Computed values

| crystal | symmetry | theory | result |
|---|---|---|---|
| Y4As2PSe | P2/m | r2SCAN | plasma frequency 3.95 eV; rms Fermi velocity 8.31 ×10⁵ m/s; resistivity times mean free path 26.4 ×10⁻¹⁶ Ω m²; lowest plasma frequency 3.90 eV; highest plasma frequency 4.00 eV; resistivity times mean free path along best axis 26.0 ×10⁻¹⁶ Ω m² |
| ordered W0.25Mo0.75 | Cm | r2SCAN | plasma frequency 6.93 eV; rms Fermi velocity 7.60 ×10⁵ m/s; resistivity times mean free path 8.73 ×10⁻¹⁶ Ω m²; lowest plasma frequency 6.89 eV; highest plasma frequency 6.97 eV; resistivity times mean free path along best axis 8.59 ×10⁻¹⁶ Ω m² |
| LaNi3AuGa | P2/m | r2SCAN | plasma frequency 4.04 eV; rms Fermi velocity 4.15 ×10⁵ m/s; resistivity times mean free path 13.3 ×10⁻¹⁶ Ω m²; lowest plasma frequency 3.19 eV; highest plasma frequency 4.41 eV; resistivity times mean free path along best axis 11.1 ×10⁻¹⁶ Ω m² |
| La3Pt4Ga2 | C2/m | r2SCAN | plasma frequency 3.42 eV; rms Fermi velocity 4.15 ×10⁵ m/s; resistivity times mean free path 18.9 ×10⁻¹⁶ Ω m²; lowest plasma frequency 2.57 eV; highest plasma frequency 4.23 eV; resistivity times mean free path along best axis 13.6 ×10⁻¹⁶ Ω m² |
| Li2Mg2RhPdZn2 | P-4m2 | r2SCAN | plasma frequency 6.51 eV; rms Fermi velocity 8.62 ×10⁵ m/s; resistivity times mean free path 10.4 ×10⁻¹⁶ Ω m²; lowest plasma frequency 6.26 eV; highest plasma frequency 6.63 eV; resistivity times mean free path along best axis 10.0 ×10⁻¹⁶ Ω m² |
| CaHfAu4 | P4/mmm | r2SCAN | plasma frequency 3.94 eV; rms Fermi velocity 5.78 ×10⁵ m/s; resistivity times mean free path 19.6 ×10⁻¹⁶ Ω m²; lowest plasma frequency 3.07 eV; highest plasma frequency 4.31 eV; resistivity times mean free path along best axis 16.3 ×10⁻¹⁶ Ω m² |
| Sc2ZnGa8 | P4/mmm | r2SCAN | plasma frequency 5.81 eV; rms Fermi velocity 8.08 ×10⁵ m/s; resistivity times mean free path 12.7 ×10⁻¹⁶ Ω m²; lowest plasma frequency 5.63 eV; highest plasma frequency 5.90 eV; resistivity times mean free path along best axis 12.4 ×10⁻¹⁶ Ω m² |
| Hf2MoZn | P4/mmm | r2SCAN | plasma frequency 4.77 eV; rms Fermi velocity 4.31 ×10⁵ m/s; resistivity times mean free path 9.86 ×10⁻¹⁶ Ω m²; lowest plasma frequency 4.10 eV; highest plasma frequency 5.88 eV; resistivity times mean free path along best axis 6.31 ×10⁻¹⁶ Ω m² |
| Sc2Hf2C3 | C2/m | r2SCAN | plasma frequency 2.44 eV; rms Fermi velocity 2.67 ×10⁵ m/s; resistivity times mean free path 25.2 ×10⁻¹⁶ Ω m²; lowest plasma frequency 1.87 eV; highest plasma frequency 2.84 eV; resistivity times mean free path along best axis 19.8 ×10⁻¹⁶ Ω m² |
| W2Ru5Ir | Amm2 | r2SCAN | plasma frequency 4.94 eV; rms Fermi velocity 4.31 ×10⁵ m/s; resistivity times mean free path 9.64 ×10⁻¹⁶ Ω m²; lowest plasma frequency 4.43 eV; highest plasma frequency 5.69 eV; resistivity times mean free path along best axis 6.89 ×10⁻¹⁶ Ω m² |
| V6CoPd | Pm-3 | r2SCAN | plasma frequency 2.89 eV; rms Fermi velocity 2.16 ×10⁵ m/s; resistivity times mean free path 14.8 ×10⁻¹⁶ Ω m²; spin polarisation of current -33 % |
| Mo4GaGeC2 | P-6m2 | r2SCAN | plasma frequency 5.03 eV; rms Fermi velocity 5.06 ×10⁵ m/s; resistivity times mean free path 10.2 ×10⁻¹⁶ Ω m²; lowest plasma frequency 3.44 eV; highest plasma frequency 5.67 eV; resistivity times mean free path along best axis 8.01 ×10⁻¹⁶ Ω m² |